Calculated properties

1. Rb2RhF6 (space group P-3m1): r²SCAN number of 4p electrons per rubidium atom in filled states 6.0, centroid of the occupied Rb 4p PDOS (E_VBM = 0) -8.50 eV, number of 4d electrons per rhodium atom in filled states 6.6, centroid of the occupied Rh 4d PDOS (E_VBM = 0) -3.32 eV, number of 2p electrons per fluorine atom in filled states 5.6, centroid of the occupied F 2p PDOS (E_VBM = 0) -3.50 eV